compound & symmetry & functional & result \\
\hline
Ba2Bi & I4/mmm & r2SCAN+rVV10 & main component V$_{zz}$ of the EFG tensor at Bi -6.27 ×10²¹ V/m²; asymmetry parameter of the electric field gradient at Bi 0.00; magnitude of C$_{Q}$(Bi) 64.0 MHz; highest ν$_{NQR}$(Bi) 10.7 MHz \\
Rb3K5H8 & R-3m & r²SCAN & main component V$_{zz}$ of the EFG tensor at Rb 1.24 ×10²¹ V/m²; asymmetry parameter of the electric field gradient at Rb 0.95; magnitude of C$_{Q}$(Rb) 4.00 MHz; highest ν$_{NQR}$(Rb) 2.28 MHz \\
LiCuSnO4 & C2/m & r²SCAN & main component V$_{zz}$ of the EFG tensor at Li -0.089 ×10²¹ V/m²; asymmetry parameter of the electric field gradient at Li 0.72; magnitude of C$_{Q}$(Li) 0.086 MHz; highest ν$_{NQR}$(Li) 0.047 MHz; main component V$_{zz}$ of the EFG tensor at Sn -11.7 ×10²¹ V/m²; asymmetry parameter of the electric field gradient at Sn 0.62 \\
Ca$_{2}$Cu$_{2}$Ag & C2/c & r²SCAN & main component V$_{zz}$ of the EFG tensor at Ca 1.53 ×10²¹ V/m²; asymmetry parameter of the electric field gradient at Ca 0.52; magnitude of C$_{Q}$(Ca) 1.51 MHz; highest ν$_{NQR}$(Ca) 0.314 MHz; main component V$_{zz}$ of the EFG tensor at Cu 5.09 ×10²¹ V/m²; asymmetry parameter of the electric field gradient at Cu 0.53 \\
Y$_{2}$CClF & P3m1 & r2SCAN+rVV10 & main component V$_{zz}$ of the EFG tensor at F -3.09 ×10²¹ V/m²; asymmetry parameter of the electric field gradient at F 0.00 \\
BaZnOSe & P6$_{3}$mc & r²SCAN & main component V$_{zz}$ of the EFG tensor at Se -13.8 ×10²¹ V/m²; asymmetry parameter of the electric field gradient at Se 0.00 \\
Ni$_{2}$VSn & C2/m & r²SCAN & main component V$_{zz}$ of the EFG tensor at V 3.37 ×10²¹ V/m²; asymmetry parameter of the electric field gradient at V 0.06; magnitude of C$_{Q}$(V) 4.24 MHz; highest ν$_{NQR}$(V) 0.909 MHz \\
Ba$_{3}$Sr$_{4}$Sn$_{4}$ & Immm & r²SCAN & main component V$_{zz}$ of the EFG tensor at Sr 2.98 ×10²¹ V/m²; asymmetry parameter of the electric field gradient at Sr 0.94; magnitude of C$_{Q}$(Sr) 21.9 MHz; highest ν$_{NQR}$(Sr) 3.38 MHz \\
CaSiTeO$_{6}$ & P312 & r²SCAN & main component V$_{zz}$ of the EFG tensor at Ca -2.10 ×10²¹ V/m²; asymmetry parameter of the electric field gradient at Ca 0.00; magnitude of C$_{Q}$(Ca) 2.07 MHz; highest ν$_{NQR}$(Ca) 0.443 MHz; main component V$_{zz}$ of the EFG tensor at Si 0.28 ×10²¹ V/m²; asymmetry parameter of the electric field gradient at Si 0.00 \\
TlZnCrCl$_{6}$ & P312 & r2SCAN+U+rVV10 & main component V$_{zz}$ of the EFG tensor at Cr 0.162 ×10²¹ V/m²; asymmetry parameter of the electric field gradient at Cr 0.00; magnitude of C$_{Q}$(Cr) 0.587 MHz; highest ν$_{NQR}$(Cr) 0.294 MHz; main component V$_{zz}$ of the EFG tensor at Cl -10.9 ×10²¹ V/m²; asymmetry parameter of the electric field gradient at Cl 0.73 \\
K$_{2}$U$_{2}$PuSe$_{6}$ & C2/m & r2SCAN+rVV10 & main component V$_{zz}$ of the EFG tensor at K -1.13 ×10²¹ V/m²; asymmetry parameter of the electric field gradient at K 0.10; magnitude of C$_{Q}$(K) 1.64 MHz; highest ν$_{NQR}$(K) 0.823 MHz \\
YSc$_{3}$Te$_{2}$ & C2/m & r2SCAN+rVV10 & main component V$_{zz}$ of the EFG tensor at Y 4.32 ×10²¹ V/m²; asymmetry parameter of the electric field gradient at Y 0.91 \\
C$_{12}$H$_{12}$Cl$_{3}$N$_{2}$Sb & P-1 & r2SCAN+rVV10 & main component V$_{zz}$ of the EFG tensor at Sb -16.0 ×10²¹ V/m²; asymmetry parameter of the electric field gradient at Sb 0.48; magnitude of C$_{Q}$(Sb) 210 MHz; highest ν$_{NQR}$(Sb) 60.4 MHz \\
W2Cr3Mn & R-3m & r²SCAN & main component V$_{zz}$ of the EFG tensor at Mn -2.45 ×10²¹ V/m²; asymmetry parameter of the electric field gradient at Mn 0.25; magnitude of C$_{Q}$(Mn) 19.6 MHz; highest ν$_{NQR}$(Mn) 5.79 MHz \\
Pd$_{2}$CuAgAu$_{4}$ & P4/mmm & r²SCAN & main component V$_{zz}$ of the EFG tensor at Cu 0.64 ×10²¹ V/m²; asymmetry parameter of the electric field gradient at Cu 0.01; magnitude of C$_{Q}$(Cu) 3.41 MHz; highest ν$_{NQR}$(Cu) 1.70 MHz; main component V$_{zz}$ of the EFG tensor at Ag 0.77 ×10²¹ V/m²; asymmetry parameter of the electric field gradient at Ag 0.06 \\
ErScO$_{2}$Se & P2$_{1}$/m & r²SCAN & main component V$_{zz}$ of the EFG tensor at Sc 4.05 ×10²¹ V/m²; asymmetry parameter of the electric field gradient at Sc 0.57; magnitude of C$_{Q}$(Sc) 21.5 MHz; highest ν$_{NQR}$(Sc) 4.46 MHz; main component V$_{zz}$ of the EFG tensor at Se 4.22 ×10²¹ V/m²; asymmetry parameter of the electric field gradient at Se 0.67 \\
AgBiSbS$_{4}$ & Imma & r2SCAN+rVV10 & main component V$_{zz}$ of the EFG tensor at Sb -4.90 ×10²¹ V/m²; asymmetry parameter of the electric field gradient at Sb 0.39; magnitude of C$_{Q}$(Sb) 64.3 MHz; highest ν$_{NQR}$(Sb) 18.8 MHz \\
MnPO$_{4}$ & P-1 & r2SCAN+U & main component V$_{zz}$ of the EFG tensor at Mn -4.76 ×10²¹ V/m²; asymmetry parameter of the electric field gradient at Mn 0.73; magnitude of C$_{Q}$(Mn) 38.0 MHz; highest ν$_{NQR}$(Mn) 10.5 MHz; main component V$_{zz}$ of the EFG tensor at P 2.92 ×10²¹ V/m²; asymmetry parameter of the electric field gradient at P 0.69 \\
C$_{16}$H$_{13}$NO$_{3}$S$_{2}$ & P2$_{1}$ & r2SCAN+rVV10 & main component V$_{zz}$ of the EFG tensor at N -9.36 ×10²¹ V/m²; asymmetry parameter of the electric field gradient at N 0.41; magnitude of C$_{Q}$(N) 4.62 MHz; highest ν$_{NQR}$(N) 3.95 MHz \\
CuPO3F·2H2O & P21/c & r2SCAN+U+rVV10 & main component V$_{zz}$ of the EFG tensor at Cu -17.7 ×10²¹ V/m²; asymmetry parameter of the electric field gradient at Cu 0.96; magnitude of C$_{Q}$(Cu) 94.1 MHz; highest ν$_{NQR}$(Cu) 53.8 MHz; main component V$_{zz}$ of the EFG tensor at P 7.18 ×10²¹ V/m²; asymmetry parameter of the electric field gradient at P 0.09 \\
C$_{17}$H$_{16}$ClN$_{2}$O$_{2}$P & P-1 & r2SCAN+rVV10 & main component V$_{zz}$ of the EFG tensor at P -0.86 ×10²¹ V/m²; asymmetry parameter of the electric field gradient at P 0.87; main component V$_{zz}$ of the EFG tensor at Cl 36.7 ×10²¹ V/m²; asymmetry parameter of the electric field gradient at Cl 0.06; magnitude of C$_{Q}$(Cl) 72.6 MHz; highest ν$_{NQR}$(Cl) 36.3 MHz \\
RbKSiTeS$_{2}$ & C2/m & r2SCAN+rVV10 & main component V$_{zz}$ of the EFG tensor at Rb -3.34 ×10²¹ V/m²; asymmetry parameter of the electric field gradient at Rb 0.99; magnitude of C$_{Q}$(Rb) 10.8 MHz; highest ν$_{NQR}$(Rb) 6.22 MHz; main component V$_{zz}$ of the EFG tensor at K -1.05 ×10²¹ V/m²; asymmetry parameter of the electric field gradient at K 0.61 \\
Ba$_{2}$ScPd$_{7}$P$_{3}$ & I-4m2 & r²SCAN & main component V$_{zz}$ of the EFG tensor at Ba 8.35 ×10²¹ V/m²; asymmetry parameter of the electric field gradient at Ba 0.00; magnitude of C$_{Q}$(Ba) 47.6 MHz; highest ν$_{NQR}$(Ba) 23.8 MHz; main component V$_{zz}$ of the EFG tensor at Sc 0.74 ×10²¹ V/m²; asymmetry parameter of the electric field gradient at Sc 0.00 \\
CrGeOS & R3m & r2SCAN+rVV10 & main component V$_{zz}$ of the EFG tensor at Cr 3.51 ×10²¹ V/m²; asymmetry parameter of the electric field gradient at Cr 0.34; magnitude of C$_{Q}$(Cr) 12.7 MHz; highest ν$_{NQR}$(Cr) 6.48 MHz; main component V$_{zz}$ of the EFG tensor at Ge -3.22 ×10²¹ V/m²; asymmetry parameter of the electric field gradient at Ge 0.46 \\
Na$_{4}$Ga$_{3}$Ge$_{3}$O$_{12}$Br sodalite & - & r²SCAN & main component V$_{zz}$ of the EFG tensor at O 10.2 ×10²¹ V/m²; asymmetry parameter of the electric field gradient at O 0.52; magnitude of C$_{Q}$(O) 6.29 MHz; highest ν$_{NQR}$(O) 1.80 MHz; main component V$_{zz}$ of the EFG tensor at Br 0.00 ×10²¹ V/m² \\
monoclinic MnH₂P₂O₇ & C2/c & r2SCAN+U & main component V$_{zz}$ of the EFG tensor at Mn 5.53 ×10²¹ V/m²; asymmetry parameter of the electric field gradient at Mn 0.75; magnitude of C$_{Q}$(Mn) 44.1 MHz; highest ν$_{NQR}$(Mn) 12.2 MHz; main component V$_{zz}$ of the EFG tensor at H 2.40 ×10²¹ V/m²; asymmetry parameter of the electric field gradient at H 0.13 \\
Cs2Y2SeS3 & P3m1 & r2SCAN+rVV10 & main component V$_{zz}$ of the EFG tensor at Se 0.93 ×10²¹ V/m²; asymmetry parameter of the electric field gradient at Se 0.00 \\
Ca2Ag2Zn & P4/mbm & r²SCAN & main component V$_{zz}$ of the EFG tensor at Ca 1.46 ×10²¹ V/m²; asymmetry parameter of the electric field gradient at Ca 0.00; magnitude of C$_{Q}$(Ca) 1.44 MHz; highest ν$_{NQR}$(Ca) 0.309 MHz; main component V$_{zz}$ of the EFG tensor at Ag 6.26 ×10²¹ V/m²; asymmetry parameter of the electric field gradient at Ag 0.39 \\
BaZn3Ga2 & C2/m & r²SCAN & main component V$_{zz}$ of the EFG tensor at Ba 11.4 ×10²¹ V/m²; asymmetry parameter of the electric field gradient at Ba 0.32; magnitude of C$_{Q}$(Ba) 64.9 MHz; highest ν$_{NQR}$(Ba) 33.0 MHz \\
Na$_{2}$AgTiF$_{8}$ & Cmmm & r²SCAN & main component V$_{zz}$ of the EFG tensor at Na -0.41 ×10²¹ V/m²; asymmetry parameter of the electric field gradient at Na 0.53; magnitude of C$_{Q}$(Na) 1.03 MHz; highest ν$_{NQR}$(Na) 0.536 MHz; main component V$_{zz}$ of the EFG tensor at Ag 8.82 ×10²¹ V/m²; asymmetry parameter of the electric field gradient at Ag 0.51 \\
KSrFeCmO$_{6}$ & F-43m & r2SCAN+U & main component V$_{zz}$ of the EFG tensor at K 0.00 ×10²¹ V/m²; main component V$_{zz}$ of the EFG tensor at Sr 0.00 ×10²¹ V/m²; main component V$_{zz}$ of the EFG tensor at Fe 0.00 ×10²¹ V/m²; V$_{zz}$(Cm) 0.00 ×10²¹ V/m²; main component V$_{zz}$ of the EFG tensor at O 11.0 ×10²¹ V/m²; asymmetry parameter of the electric field gradient at O 0.28 \\
Ti$_{4}$Co$_{7}$Ge$_{6}$ & Im-3m & r²SCAN & main component V$_{zz}$ of the EFG tensor at Ti 7.78 ×10²¹ V/m²; asymmetry parameter of the electric field gradient at Ti 0.05; magnitude of C$_{Q}$(Ti) 46.5 MHz; highest ν$_{NQR}$(Ti) 9.95 MHz; main component V$_{zz}$ of the EFG tensor at Ge 3.20 ×10²¹ V/m²; asymmetry parameter of the electric field gradient at Ge 0.00 \\